Computed values

formula & symmetry & functional & calculated band-gap energy [eV] \\
\hline
BeInAlSe$_4$ & I-4 & r2SCAN & 2.15 \\